Fe3Se4 (C2/m) by MACE-MPA-0 (machine-learned potential) -> unit cell volume (14 atoms) 229.1 Å³
MgZr<sub>3</sub> (Pmmn, orthorhombic) by r2SCAN+SOC -> unit cell volume 181.8 Å³, number of formula units Z 2
Pd<sub>3</sub>CoSe<sub>2</sub>Te<sub>2</sub> (P3m1, trigonal) by PET-OMat-S (machine-learned potential) -> unit cell volume (Z = 1) 155.3 Å³, volume per atom 19.42 Å³
U<sub>3</sub>O<sub>8</sub>(OH)<sub>2</sub> (P-1, triclinic) by DFT-r2SCAN -> unit cell volume 216.6 Å³, number of formula units Z 1, volume per atom 14.44 Å³
caesium sulfide (Cs<sub>2</sub>S) (Fm-3m, cubic) by DFT-PBEsol -> unit cell volume (Z = 4) 511.3 Å³
LuCrO3 (Pnma) by DFT-HSE06 -> unit cell volume (20 atoms) 212.4 Å³
ZrSnSe4 (Cmmm) by DFT-PBEsol -> unit cell volume (Z = 2) 318.7 Å³
TaNb<sub>6</sub>N<sub>7</sub> (P-6m2, hexagonal) by MACE-MPA-0 (machine-learned potential) -> unit cell volume (Z = 1) 152.8 Å³